[PET-OMAD-S (machine-learned potential)] KLuRuH6 (space group F-43m) (remark: without LO-TO splitting): highest phonon wavenumber at q = 0 (without LO–TO splitting) = 1833 cm^-1
[r²SCAN] Ru5TaSi4 (space group P4/mmm), (110) plane strained biaxially by +1.5%, remaining dimensions unchanged (remark: without LO-TO splitting): highest phonon wavenumber at q = 0 (without LO–TO splitting) = 437 cm^-1
[PET-OMAD-S (machine-learned potential)] MoHf2SiC4 (space group P3m1), [1-100] axis strained uniaxially by +1.5% (remark: without LO-TO splitting): highest phonon wavenumber at q = 0 (without LO–TO splitting) = 741 cm^-1
[MACE-MPA-0 (machine-learned potential)] SnTiAl4O10 (space group Amm2) (remark: without LO-TO splitting): highest phonon wavenumber at q = 0 (without LO–TO splitting) = 826 cm^-1
[r2SCAN+rVV10] Ni4PtFeMn4 (space group P4/m) (remark: without LO-TO splitting): highest phonon wavenumber at q = 0 (without LO–TO splitting) = 294 cm^-1
[SevenNet-0 (machine-learned potential)] La2PdCuGe2 (space group P-6m2) (remark: without LO-TO splitting): highest phonon wavenumber at q = 0 (without LO–TO splitting) = 188 cm^-1
[PBEsol] As4SiS8 (space group F-43m), under 2 GPa (remark: without LO-TO splitting): highest phonon wavenumber at q = 0 (without LO–TO splitting) = 481 cm^-1
[r2SCAN+D3(BJ)-ATM] InGaB2N4 (space group Amm2), +3.6% uniaxial strain along [010], other dimensions held (remark: without LO-TO splitting): highest phonon wavenumber at q = 0 (without LO–TO splitting) = 925 cm^-1
[PBEsol] LaCsS2 (space group R-3m), -0.8% (11-20) biaxial strain (remark: without LO-TO splitting): highest phonon wavenumber at q = 0 (without LO–TO splitting) = 241 cm^-1
[r²SCAN] PtEu2BaO5 (space group P-4b2) (remark: without LO-TO splitting): highest phonon wavenumber at q = 0 (without LO–TO splitting) = 652 cm^-1
[PBEsol] Cd3S2Se (space group Immm), at 1 GPa (remark: without LO-TO splitting): highest phonon wavenumber at q = 0 (without LO–TO splitting) = 242 cm^-1
[HSE06] CdBaSe2O6 (space group R-3), in the unit cell of BaSrSe2O6 (remark: without LO-TO splitting): highest phonon wavenumber at q = 0 (without LO–TO splitting) = 802 cm^-1
[r²SCAN] AgCa2LiBr6 (space group R3), [1-100] axis strained uniaxially by +4.5% (remark: without LO-TO splitting): highest phonon wavenumber at q = 0 (without LO–TO splitting) = 227 cm^-1
[PBEsol] ZrMgNa2Se4 (space group P2/m) (remark: without LO-TO splitting): highest phonon wavenumber at q = 0 (without LO–TO splitting) = 272 cm^-1
[HSE06] SnGeSe4 (space group C2), [100] axis strained uniaxially by -1% (remark: without LO-TO splitting): highest phonon wavenumber at q = 0 (without LO–TO splitting) = 290 cm^-1
[PBEsol] CaSr2Te3 (space group P-3m1) (remark: without LO-TO splitting): highest phonon wavenumber at q = 0 (without LO–TO splitting) = 198 cm^-1